- Sc<sub>2</sub>TaCo in Imm2, orthorhombic: PBEsol+DMFT largest lasting moment of a d shell in the paramagnet 0.253 μB, largest instantaneous moment of a d shell 1.459 μB, mass enhancement of the quasiparticles 1.157